Q: What does PBE give for Na3Li2Mn6P6 (space group Cmm2, no. 35)?
A: The total spin moment per formula unit is 0.00 μB.

Task: estimate the r2SCAN result for MnBe3 (space group R-3m, no. 166).
Answer: total spin moment per formula unit 0.00 μB

Q: What does r2SCAN give for NbFeB (space group P-62m)?
A: The magnetic moment per formula unit is 0.4 μB.

Task: estimate the r2SCAN result for Y4Ti3GeO14 (space group R-3m, no. 166).
Answer: total magnetic moment per formula unit 0.00 μB

Task: estimate the r2SCAN result for Sc3AlO6 (space group R-3, no. 148).
Answer: total spin moment 0.00 μB per formula unit

Task: estimate the r2SCAN result for SrZnSbF (space group P4/nmm, no. 129).
Answer: magnetic moment per formula unit 0.00 μB

Q: What does r2SCAN+U give for RaMnO2 (space group C2/c, no. 15)?
A: The total magnetic moment is 0.00 μB per formula unit.

Q: What does r2SCAN give for Li2IrN (space group P4/mmm, no. 123)?
A: The magnetic moment is 0.00 μB per formula unit.

Task: estimate the r2SCAN+rVV10 result for Ta3TeI4Br3 (space group P3m1, no. 156).
Answer: magnetic moment per formula unit 0.00 μB

Q: What does r2SCAN give for Sc2HfIr (space group Cmcm)?
A: The total magnetization is 0.00 μB per formula unit.

Task: estimate the r2SCAN result for KTi3N4 (space group P3m1, no. 156).
Answer: magnetic moment per formula unit 0.00 μB

Task: estimate the r2SCAN result for Pa3Ge (space group P4_2/n, no. 86).
Answer: total magnetic moment 0.00 μB per formula unit

Task: estimate the r2SCAN+rVV10 result for RbRhTe3 (space group P6_3/mmc, no. 194).
Answer: magnetic moment 0.58 μB/formula unit

Q: What does vdW-DF3-opt2 give for SrFe2As2 (space group I4/mmm, no. 139) (remark: in its own antiferromagnetic order)?
A: The magnetic moment per formula unit is 0.00 μB.

Task: estimate the PBE result for CdCuO2 (space group R3m, no. 160) (remark: another spin order may be lower).
Answer: magnetic moment 0.51 μB per formula unit

Q: What does r2SCAN give for Mg5PtV12O36 (space group P-1, no. 2)?
A: The magnetic moment is 0.00 μB/formula unit.